Simulation summary

Within r2SCAN+U, CrTaMoO6 (space group C2/c) is found to have an elastic constant (C11) of 371 GPa, an elastic constant (C12) of 175 GPa, an elastic constant (C13) of 177 GPa, an elastic constant (C22) of 393 GPa, an elastic constant (C23) of 163 GPa and an elastic constant (C33) of 284 GPa. Within DFT (r2SCAN), Ba(ClO3)2 (space group Fdd2) is found to have an elastic constant (C11) of 48.7 GPa, an elastic constant (C12) of 22.5 GPa, an elastic constant (C13) of 24.7 GPa, an elastic constant (C22) of 62.2 GPa, an elastic constant (C23) of 26.2 GPa and an elastic constant (C33) of 37.5 GPa. Within DFT (r2SCAN), Ba2SrCu2 (space group P4/mbm, No. 127) is found to have an elastic constant (C11) of 26.5 GPa, an elastic constant (C12) of 14.0 GPa, an elastic constant (C13) of 14.4 GPa, an elastic constant (C33) of 33.9 GPa, an elastic constant (C44) of 12.5 GPa and an elastic constant (C66) of 10.9 GPa. Mn3NiP2 (space group Pmc2_1, No. 26) was studied in DFT (r2SCAN), where its elastic constant (C44) equals 73.4 GPa, its elastic constant (C55) equals 60.7 GPa and its elastic constant (C66) equals 71.4 GPa. C26H29HgNO3 (space group P1, No. 1) was studied in r2SCAN+rVV10, where its elastic constant (C45) equals 1.9 GPa, its elastic constant (C46) equals 0.5 GPa and its elastic constant (C56) equals -0.4 GPa. Within r2SCAN+rVV10, PaBr4 (protactinium tetrabromide) (space group I4_1/amd, No. 141) is found to have an elastic constant (C11) of 102 GPa, an elastic constant (C12) of 14.7 GPa, an elastic constant (C13) of 19.0 GPa, an elastic constant (C33) of 40.5 GPa, an elastic constant (C44) of 15.0 GPa and an elastic constant (C66) of 12.9 GPa. Ti3SbTe3 (space group P6_3/m, No. 176) was studied in r2SCAN+rVV10, where its elastic constant (C11) equals 71.2 GPa, its elastic constant (C12) equals 29.2 GPa, its elastic constant (C13) equals 31.9 GPa, its elastic constant (C33) equals 94.0 GPa and its elastic constant (C44) equals 44.1 GPa. ZnFe3(P2O7)2 (space group P2_1/c, No. 14) was studied in r2SCAN+U, where its elastic constant (C11) equals 160 GPa, its elastic constant (C12) equals 81.5 GPa, its elastic constant (C13) equals 78.3 GPa, its elastic constant (C22) equals 138 GPa, its elastic constant (C23) equals 85.3 GPa and its elastic constant (C33) equals 216 GPa. Bi2FeTiO6 (space group P1, No. 1) was studied in r2SCAN+U, where its elastic constant (C44) equals 33.4 GPa, its elastic constant (C55) equals 41.4 GPa, its elastic constant (C66) equals 35.5 GPa, its elastic constant (C14) equals -8.3 GPa, its elastic constant (C15) equals -9.4 GPa and its elastic constant (C16) equals 0.9 GPa. NiCr5S8 (space group P-1, No. 2) was studied in DFT (r2SCAN), where its elastic constant (C44) equals 54.9 GPa, its elastic constant (C55) equals 50.2 GPa, its elastic constant (C66) equals 51.2 GPa, its elastic constant (C14) equals 4.3 GPa, its elastic constant (C15) equals 5.0 GPa and its elastic constant (C16) equals 5.5 GPa. Within DFT (r2SCAN), Sc5As2S (space group Pnma, No. 62) is found to have an elastic constant (C11) of 163 GPa, an elastic constant (C12) of 75.2 GPa, an elastic constant (C13) of 43.1 GPa, an elastic constant (C22) of 170 GPa, an elastic constant (C23) of 75.4 GPa and an elastic constant (C33) of 148 GPa. Y4GaCSb (space group Cmcm) was studied in DFT (r2SCAN), where its elastic constant (C11) equals 143 GPa, its elastic constant (C12) equals 33.0 GPa, its elastic constant (C13) equals 44.6 GPa, its elastic constant (C22) equals 150 GPa, its elastic constant (C23) equals 33.4 GPa and its elastic constant (C33) equals 143 GPa. InCr2VO6 (space group R3, No. 146) was studied in r2SCAN+U, where its elastic constant (C11) equals 355 GPa, its elastic constant (C12) equals 168 GPa, its elastic constant (C13) equals 151 GPa, its elastic constant (C33) equals 286 GPa, its elastic constant (C44) equals 103 GPa and its elastic constant (C14) equals -6.1 GPa. K2LiPO4 (space group C2/m, No. 12) was studied in DFT (r2SCAN), where its elastic constant (C46) equals -8.3 GPa. Ti4Ga5Al (space group P4/m, No. 83) was studied in DFT (r2SCAN), where its elastic constant (C16) equals 0.2 GPa. Within DFT (r2SCAN), Ti4VFe (space group C2/m) is found to have an elastic constant (C44) of 70.4 GPa, an elastic constant (C55) of 55.0 GPa, an elastic constant (C66) of 52.5 GPa, an elastic constant (C15) of 5.1 GPa, an elastic constant (C25) of 7.2 GPa and an elastic constant (C35) of 0.7 GPa. Ba2InTiSe5 (space group Cmc2_1, No. 36) was studied in r2SCAN+rVV10, where its elastic constant (C11) equals 89.5 GPa, its elastic constant (C12) equals 24.6 GPa, its elastic constant (C13) equals 33.4 GPa, its elastic constant (C22) equals 61.3 GPa, its elastic constant (C23) equals 28.0 GPa and its elastic constant (C33) equals 68.8 GPa. BaZnIn2Sn (space group I4mm, No. 107) was studied in DFT (r2SCAN), where its elastic constant (C11) equals 70.6 GPa, its elastic constant (C12) equals 30.2 GPa, its elastic constant (C13) equals 28.3 GPa, its elastic constant (C33) equals 80.9 GPa, its elastic constant (C44) equals 28.7 GPa and its elastic constant (C66) equals 27.2 GPa. TiNbO4 (space group P2_1/c, No. 14) was studied in r2SCAN+U, where its elastic constant (C46) equals -54.9 GPa. IrPdPt (space group P3m1, No. 156) was studied in DFT (r2SCAN), where its elastic constant (C11) equals 427 GPa, its elastic constant (C12) equals 218 GPa, its elastic constant (C13) equals 187 GPa, its elastic constant (C33) equals 437 GPa, its elastic constant (C44) equals 97.3 GPa and its elastic constant (C14) equals -27.5 GPa. MgZrAu4 (space group Cmmm) was studied in DFT (r2SCAN), where its elastic constant (C44) equals 48.9 GPa, its elastic constant (C55) equals 15.2 GPa and its elastic constant (C66) equals 60.1 GPa. Sc5Bi4 (space group I4/m, No. 87) was studied in r2SCAN+rVV10, where its elastic constant (C11) equals 55.3 GPa, its elastic constant (C12) equals 38.8 GPa, its elastic constant (C13) equals 25.7 GPa, its elastic constant (C33) equals 94.3 GPa, its elastic constant (C44) equals 19.8 GPa and its elastic constant (C66) equals 30.1 GPa. Within DFT (r2SCAN), Ca2Rh3Bi (space group R-3m, No. 166) is found to have an elastic constant (C11) of 171 GPa, an elastic constant (C12) of 61.9 GPa, an elastic constant (C13) of 82.5 GPa, an elastic constant (C33) of 205 GPa, an elastic constant (C44) of 35.8 GPa and an elastic constant (C14) of 13.9 GPa. Within DFT (r2SCAN), RhPd5 (space group P4/mmm, No. 123) is found to have an elastic constant (C11) of 311 GPa, an elastic constant (C12) of 102 GPa, an elastic constant (C13) of 160 GPa, an elastic constant (C33) of 248 GPa, an elastic constant (C44) of 95.1 GPa and an elastic constant (C66) of 42.3 GPa.